compound  space group  functional  result
Li₆ZnPb  R3̄m  r2SCAN+rVV10  elongation of the Wulff polyhedron 1; flatness of the equilibrium crystal shape 1; average surface energy γ_avg of the Wulff particle 0.684 J/m2; E_form (5 nm NP) -0.133 eV per atom; ECS sphericity 0.96
BiSb₃Te₆  R3m  r2SCAN+D4  elongation of the Wulff polyhedron 1
Cu₃SbS₄  Pmn2₁  r2SCAN+rVV10  elongation of the Wulff polyhedron 1.26; flatness of the equilibrium crystal shape 1.06; average surface energy γ_avg of the Wulff particle 0.46 J/m2; E_form (5 nm NP) -0.231 eV per atom; ECS sphericity 0.91
HgCdSe2  P-421m  r2SCAN+rVV10  elongation of the Wulff polyhedron 1; flatness of the equilibrium crystal shape 1.547; Wulff area fraction of the main facet family 41 %; average surface energy γ_avg of the Wulff particle 0.36 J/m2; E_form (5 nm NP) -0.391 eV per atom; ECS sphericity 0.89
Sr₃CdO  P4/mmm  r2SCAN  elongation of the Wulff polyhedron 1; flatness of the equilibrium crystal shape 1; Wulff area fraction of the main facet family 39 %; average surface energy γ_avg of the Wulff particle 0.52 J/m2; E_form (5 nm NP) -1.180 eV per atom; ECS sphericity 0.93
D03 TaW₃  -  r2SCAN  elongation of the Wulff polyhedron 1; flatness of the equilibrium crystal shape 1; Wulff area fraction of the main facet family 59 %; average surface energy γ_avg of the Wulff particle 3.53 J/m2; E_form (5 nm NP) 0.358 eV per atom; ECS sphericity 0.96
ErScIn₆  P4/mmm  r2SCAN+rVV10  elongation of the Wulff polyhedron 1; flatness of the equilibrium crystal shape 1.001; average surface energy γ_avg of the Wulff particle 0.94 J/m2; E_form (5 nm NP) -0.293 eV per atom; ECS sphericity 0.94
C14 HfAl₂  -  r2SCAN  elongation of the Wulff polyhedron 1.03; flatness of the equilibrium crystal shape 1; Wulff area fraction of the main facet family 25 %; average surface energy γ_avg of the Wulff particle 1.79 J/m2; E_form (5 nm NP) -0.278 eV per atom; ECS sphericity 0.98
SmZnGe  P6₃/mmc  r2SCAN  elongation of the Wulff polyhedron 1; flatness of the equilibrium crystal shape 1.064; average surface energy γ_avg of the Wulff particle 1.21 J/m2; E_form (5 nm NP) -0.599 eV per atom; ECS sphericity 0.93
Hf10Ge4Si8SbTe  Pmm2  r2SCAN  elongation of the Wulff polyhedron 1.15; flatness of the equilibrium crystal shape 4.35; Wulff area fraction of the main facet family 70 %; E_form (5 nm NP) -0.566 eV per atom